First-principles data

C$_7$H$_7$NO$_6$Sr in P-1, triclinic by r²SCAN+rVV10 -> in-plane electron effective mass 5.0 mₑ, density of states effective mass for electrons 4.7 mₑ, effective DOS N$_c$ (T = 300 K) 2.6e+20 cm⁻³, E$_{CB2}$ − E$_{CB1}$ 0.25 eV, hole mass 5.1 mₑ, m$_h$* (∥ layers) 3.6 mₑ
ZrGeTeSe$_3$ in Cmc2$_1$, orthorhombic by r²SCAN+rVV10 -> in-plane electron effective mass 0.38 mₑ, density of states effective mass for electrons 0.75 mₑ, effective DOS N$_c$ (T = 300 K) 1.6e+19 cm⁻³, E$_{CB2}$ − E$_{CB1}$ 0.00 eV, hole mass 0.60 mₑ, m$_h$* (∥ layers) 0.51 mₑ
PuO2(SeO3) in P21/m by r²SCAN+rVV10 -> in-plane electron effective mass 14 mₑ, density of states effective mass for electrons 14 mₑ, effective DOS N$_c$ (T = 300 K) 1.4e+21 cm⁻³, E(next same-spin CB) − E(lowest CB) 0.00 eV, energy of the opposite-spin conduction band minimum above the CBM 0.39 eV, hole mass 5.5 mₑ
CoMn$_2$O$_6$ in C2/m, monoclinic by r²SCAN+U+rVV10 -> in-plane electron effective mass 1.1 mₑ, density of states effective mass for electrons 1.3 mₑ, effective DOS N$_c$ (T = 300 K) 3.6e+19 cm⁻³, E(next same-spin CB) − E(lowest CB) 0.29 eV, energy of the opposite-spin conduction band minimum above the CBM 0.17 eV, hole mass 3.5 mₑ
MgGeI4 in C2/m by r²SCAN+rVV10 -> in-plane electron effective mass 0.32 mₑ, density of states effective mass for electrons 0.63 mₑ, effective DOS N$_c$ (T = 300 K) 1.3e+19 cm⁻³, E$_{CB2}$ − E$_{CB1}$ 0.43 eV, hole mass 0.95 mₑ, m$_h$* (∥ layers) 0.85 mₑ
Co(O$_2$)F$_2$ in P2/c, monoclinic by r²SCAN+U+rVV10 -> in-plane electron effective mass 10 mₑ, E(next same-spin CB) − E(lowest CB) 0.00 eV, hole mass 40 mₑ, m$_h$* (∥ layers) 27 mₑ
RbNpH$_2$Br$_8$ in P-1, triclinic by r²SCAN+rVV10 -> in-plane electron effective mass 12 mₑ, density of states effective mass for electrons 11 mₑ, effective DOS N$_c$ (T = 300 K) 8.6e+20 cm⁻³, E(next same-spin CB) − E(lowest CB) 0.00 eV, hole mass 8.6 mₑ, m$_h$* (∥ layers) 5.8 mₑ
MnTiSe$_3$ in P2$_1$/m, monoclinic by r²SCAN+rVV10 -> in-plane electron effective mass 1.1 mₑ, density of states effective mass for electrons 2.0 mₑ, effective DOS N$_c$ (T = 300 K) 6.8e+19 cm⁻³, E(next same-spin CB) − E(lowest CB) 0.03 eV, hole mass 1.5 mₑ, m$_h$* (∥ layers) 1.6 mₑ